DFT results

Within r2SCAN+U+rVV10, Cl6FeMnTl2 in C2/m, #12 is found to have an effective valence band density of states (300 K) of 3.8e+20 cm⁻³, a splitting between the top valence band and the next same-spin band of 0.49 eV and an energy separation between the spin-up and spin-down valence-band maxima of 0.81 eV. Within PET-MAD-S 1.6 (machine-learned potential), Al6PSb5 in P3m1 (remark: without LO-TO splitting) is found to have a highest optical phonon frequency at Γ of 410 cm^-1. MgMn4Ta in F-43m, #216 was studied in r²SCAN, where its density of states at the Fermi level with spin-orbit coupling equals 0.52 per eV per atom and its cohesive energy including spin-orbit coupling equals 3.60 eV per atom. silver hexachlororhenate in R-3, #148 was studied in r2SCAN+rVV10, where its energy above hull (E_hull) equals 0.0 meV/atom, its E_coh per atom equals 3.30 eV per atom, its volumetric mass density equals 5.04 g/cm³ and its E_form (SOC) equals -0.818 eV per atom. bismuth scandate in R3m, #160 was studied in r²SCAN, where its optical permittivity ε_opt equals 4.79, its ionic permittivity equals 10.6, its refraction index equals 2.19, its birefringence Δn equals 0.074, its normal-incidence reflectance below the band gap equals 0.139 and its electronic part of the polarisability (α_el) equals 9.77 Å³ per formula unit. Within r2SCAN+U, BaF8Fe2 in C2, #5 is found to have a Néel transition temperature of 119 K, a magnetic ordering temperature in the mean-field approximation of 240 K, a Weiss constant θ of -251 K, a magnon energy bandwidth of 25 meV, a spin-wave velocity v_sw (maximum) of 8.8 km s⁻¹ and a minimum magnon velocity v_min of 2.1 km s⁻¹. Negative charge carriers (e⁻) in BaMg2O8P2 in R-3, #148 was studied in r2SCAN with spin–orbit coupling, where its Seebeck coefficient S at T = 300 K and doping concentration 1e+18 cm⁻³ equals -389 μV/K, its Seebeck coefficient S at T = 300 K and doping concentration 1e+19 cm⁻³ equals -199 μV/K and its Seebeck coefficient S at T = 300 K and doping concentration 1e+20 cm⁻³ equals -61 μV/K. Within r2SCAN+rVV10 with HSE06 band edges, a V(Pt) center in P2PtS6 in C2, #5 (in the growth that favours it most) (remark: further charges may be stable) is found to have a defect formation enthalpy with the Fermi energy at midgap of 2.50 eV. Within HSE, BaH8Mg2Mn in P-3m1, #164 is found to have a size of the largest magnetic moment inside any manganese atomic sphere of 0.79 μB. Fe2O24P6Ti3V in P1, #1 was studied in r2SCAN+U, where its cell volume per atom equals 12.3 Å3/atom. Within r2SCAN+rVV10, an As(Mo) center in alpha-molybdenum trioxide in Pnma, #62 (12.5% As) is found to have a cell length a of 13.76 Å, a length of lattice vector b of 3.673 Å, a lattice constant c of 3.879 Å, a mean dopant-site bond length (CN = 4) of 1.776 Å and a relative variation of the volume per atom of -0.917 %. Cu3NbTe4 in P3m1, #156 was studied in r2SCAN+rVV10, where its cell volume per atom equals 24.4 Å3/atom. Al2RhZn in I-4m2, #119 was studied in r²SCAN, where its unscreened intraband plasma energy equals 5.85 eV, its lowest principal unscreened plasma frequency equals 4.83 eV, its ħω of the lowest plasmon equals 17.22 eV, its percentage of solar radiation absorbed by an opaque slab equals 46 %, its visible transmittance T_vis at a film thickness of 10 nm equals 32 % and its spectral width of the indefinite-permittivity range equals 0.00 eV. ZnZr2 in P63/mmc, #194 was studied in GGA-PBEsol, where its cell volume per atom equals 19.3 Å3/atom. Sc2Mg3Ag in Pmm2 was studied in r²SCAN, where its main component V_zz of the EFG tensor at Ag equals 6.61 ×10²¹ V/m² and its EFG asymmetry parameter η at the Ag site equals 0.40. Within r²SCAN, B36CCa2Si9 in Cm, #8 (at 600 K) is found to have a Λ_median of heat-carrying phonons of 100 nm, a median velocity of the phonons responsible for heat conduction of 6.3 km s⁻¹ and a median relaxation time τ of the heat carriers of 15 ps. Within HSE12, a two-dimensional structure of Hf2S8SnZr in C2/m, #12 (2 layers) is found to have a CBM depth below vacuum of 5.33 eV. P63/mmc Ti2AlC(0001) on P63/mmc Lu(0001) was studied in r2SCAN+rVV10, where its W_sep equals 3.36 J m-2, its minimum interfacial distance equals 2.95 Å and its ΔΦ (Ti2AlC relative to Lu) equals 1.25 eV. Ca2IrCuN in P4/mmm was studied in r²SCAN, where its average Bader volume per Ca atom equals 13.4 Å³, its average Bader volume per Ir atom equals 26.9 Å³, its average Bader volume per Cu atom equals 27.5 Å³ and its average Bader volume per N atom equals 11.7 Å³. In3Ni5 in Cmmm, #65 (+1.6% biaxial strain in the (010) plane, other dimensions held) was studied in r²SCAN, where its avg. NN distance r_NN equals 2.621 Å, its shortest Ni–X distance (X in the first shell) equals 2.587 Å and its longest Ni bond length in the first coordination shell equals 2.849 Å. Within MS-PBEl, Ir2Ru4TaW in C2/m, #12 is found to have a cell volume per atom of 14.3 Å3/atom. Co2Hf3Ge4 in C2/m was studied in GGA-PBEsol, where its heat of formation equals -0.61 eV per atom. Within r²SCAN, F6RuSr in R-3m, #166 is found to have a hole effective mass m_h* in the (001) plane of 28 mₑ and a hole mass parallel to the c-axis of 23 mₑ. Within r2SCAN+rVV10, osmium tetrachloride in Cmmm, #65 is found to have a mean local plus induced spin moment per Os atom of 2 μB. Within r²SCAN, a V(N)^{×} center in antiperovskite Mn3NRh in Pm-3m, #221 (N-rich) is found to have a defect formation energy of 1.50 eV. Within r2SCAN+rVV10 shifted to the HSE06 gap, Hg2InF8 in C2/m is found to have a refractive index at 589 nm for light polarized along b of 1.32, a refractive index at 589 nm for light polarized at 19° to a of 1.57 and a refractive index n for 589 nm light polarised at 34° to the c axis of 1.93. Within r²SCAN, La5Ni2Sn in I4/mcm, #140 is found to have a shear modulus G of 6.2 GPa, a modulus of elasticity in tension of 17.7 GPa, a Poisson's ratio σ of 0.44, a volumetric mass density of 6.79 g/cm³, a bulk modulus (K) of 47.0 GPa and an A_U of 4.8. Within r²SCAN, Cs2K2RuO4 in C2/m is found to have an effective mass of electrons of 8.00 mₑ. A (0 1 0)-oriented surface of CuP3Si2 in Cmc21, #36 was studied in r²SCAN, where its surface energy γ equals 0.80 J m-2. BaRuTe in P-6m2, #187 was studied in DFT-LDA, where its heat of formation equals -0.36 eV per atom. AuSn in R-3m, #166 was studied in PET-OMat-S (machine-learned potential), where its total energy with respect to the P63/mmc structure equals 55.66 meV/atom. Within HISS, the (001) surface of Sr4Au2N in I4/mmm (15.7 Å film) (remark: doubtful) is found to have an electronic density of states near the Fermi level (within about 0.2 eV) of 0.441 states/eV per atom.